Simulation summary

Task: estimate the r2SCAN+rVV10 result for C14H16CuN6S2 in Cmc21.
Answer: cell volume 1643 Å³ and number of atoms in the cell 156